## Cl6Co2Cu in C2/c
r2SCAN+U+rVV10 results
average net Bader charge per Cu atom: 1.00 e
average net Bader charge per Co atom: 1.23 e
average net Bader charge per Cl atom: -0.58 e

## BiSe2 (bismuth diselenide) in C2/m
r2SCAN+rVV10 results
average net Bader charge per Bi atom: 1.17 e
average net Bader charge per Se atom: -0.59 e

## MAX-phase CGaV2
r2SCAN meta-GGA results
average net Bader charge per V atom: 1.22 e
average net Bader charge per Ga atom: -0.65 e
average net Bader charge per C atom: -1.79 e

## Zr2BeAs in P21/m
r2SCAN meta-GGA results
average net Bader charge per Zr atom: 1.20 e
average net Bader charge per Be atom: -0.15 e
average net Bader charge per As atom: -2.24 e

## LaO3Tm in Pnma
r2SCAN meta-GGA results
average net Bader charge per La atom: 2.11 e
average net Bader charge per Tm atom: 2.16 e
average net Bader charge per O atom: -1.42 e

## H8Na6V in Fm-3m
r2SCAN meta-GGA results
average net Bader charge per Na atom: 0.83 e
average net Bader charge per V atom: 1.15 e
average net Bader charge per H atom: -0.76 e

## CMg2Sc6 in Fm-3m
r2SCAN meta-GGA results
average net Bader charge per Sc atom: 1.02 e
average net Bader charge per Mg atom: -1.37 e
average net Bader charge per C atom: -2.67 e

## KPbRbS2 in C2/m
r2SCAN+rVV10 results
average net Bader charge per Rb atom: 0.82 e
average net Bader charge per K atom: 0.80 e
average net Bader charge per Pb atom: 0.73 e
average net Bader charge per S atom: -1.18 e